Computed values

Q: What does r2SCAN with spin–orbit coupling give for hole carriers in FePTe (space group P2_1/c) (remark: The undoped crystal's own electrons and holes change the coefficient by 10 μV/K or more up to 10¹⁹ per cm³ at 900 K, and the second set's often at heavier doping and lower temperature too. Those values, of which some even have their sign reversed, hang on the gap, and on giving electrons and holes the same relaxation time. r2SCAN usually makes a gap too narrow)?
A: The Seebeck coefficient at 300 K (doping 1e+18 per cm³) is 685 μV/K, the Seebeck coefficient at 300 K (doping 1e+19 per cm³) is 488 μV/K, the Seebeck coefficient at 300 K (doping 1e+20 per cm³) is 304 μV/K and the Seebeck coefficient at 300 K (doping 1e+21 per cm³) is 151 μV/K.

Task: estimate the r2SCAN result for LaMg5 (space group Cmmm).
Answer: mean Bader charge (La) 0.58 e and mean Bader charge (Mg) -0.12 e

Q: What does r2SCAN+rVV10 give for BaSrMgSbP (space group Cmc2_1)?
A: The bulk over shear modulus is 1.63, the longitudinal sound speed is 4.17 km/s, the transverse sound speed is 2.42 km/s, the mean sound speed is 2.69 km/s, the Debye temperature is 252 K and the minimum lattice thermal conductivity is 0.50 W/(m K).

Task: estimate the r2SCAN+rVV10 result for the cadmium(0001)/BaO-ended barium stannate (001) (cubic perovskite type) interface.
Answer: spacing 2.93 Å

Task: estimate the r2SCAN result for ScMgSn4 (space group I4/mcm).
Answer: interband ε2 (0.5 eV) 114, interband ε2 (0.75 eV) 57, interband ε2 (1 eV) 39, interband ε2 (1.25 eV) 37, interband ε2 (1.5 eV) 26 and interband ε2 (2 eV) 20

Q: What does PBEsol give for Au substituting for Co (site 5 of 6) in Ir3Co11 (space group P-6m2) (2.27% Au)?
A: The density of states within about 0.4 eV of the Fermi level is 1.113 states/eV per atom, the spin polarisation near the Fermi level is -24.82 % and the largest spin moment on one atom is 1.712 μB.

Q: What does r2SCAN+rVV10 give for C8H6BrNS (space group P2_12_12_1)?
A: The field gradient Vzz (N) is -7.46 ×10²¹ V/m², the field gradient's asymmetry (N) is 0.20, the quadrupole coupling size (N) is 3.69 MHz, the highest NQR line (N) is 2.95 MHz, the field gradient Vzz (S) is 16.5 ×10²¹ V/m² and the field gradient's asymmetry (S) is 0.67.

Q: What does r2SCAN with HSE06 band edges give for antisite Sb on the La sublattice in Ba2LaSbO6 (space group R-3) (at the defect's most favorable μ limit)?
A: The formation energy with Fermi level at valence band top (charge +2) is -5.17 eV, the formation energy with Fermi level at valence band top (charge +1) is -1.78 eV, the formation energy with Fermi level at valence band top (charge 0) is 0.69 eV, the formation energy with Fermi level at valence band top (charge -1) is 5.53 eV, the formation energy with Fermi level at valence band top (charge -2) is 9.41 eV and the formation energy with Fermi level at valence band top (charge -3) is 14.35 eV.

Q: What does r2SCAN give for Ta3V8Au (space group P3m1)?
A: The mean Bader basin volume (Ta) is 17.6 Å³, the mean Bader basin volume (V) is 12.8 Å³ and the mean Bader basin volume (Au) is 22.7 Å³.

Q: What does LDA give for Be4Se3O (space group P-43m)?
A: The lowest optical phonon at the zone centre (negative if imaginary) is 146.9 cm⁻¹, the mean electronic relative permittivity is 6.169, the long-wavelength refractive index (mean over directions) is 2.484 and the birefringence (extraordinary less ordinary index) is 0.000.

Task: estimate the r2SCAN result for CaMgRh (space group Pnma).
Answer: absorption of a small sphere in water (400 to 700 nm) 22 μm²/μm³ and absorption of a small sphere in water (700 to 1350 nm) 5.6 μm²/μm³

Task: estimate the r2SCAN+rVV10 result for K4ZnP2S8 (space group P-1).
Answer: energy above hull 30 meV/atom, cohesive energy 3.48 eV/atom and density 2.37 g/cm³

Q: What does r2SCAN give for YAu2Bi (space group Fm-3m)?
A: The absorption of a small sphere in water (400 to 700 nm) is 17 μm²/μm³ and the absorption of a small sphere in water (700 to 1350 nm) is 4.1 μm²/μm³.

Q: What does PBEsol give for CaHfO3 (space group R3c)?
A: The lowest optical phonon at the zone centre (negative if imaginary) is 158.5 cm⁻¹, the mean electronic relative permittivity is 4.355 and the long-wavelength refractive index (mean over directions) is 2.087.

Task: estimate the r2SCAN result for KCu4P3 (space group R-3m).
Answer: energy of formation -0.17 eV/atom

Task: estimate the r2SCAN result for DyCuAl (space group P-62m).
Answer: bulk modulus 90 GPa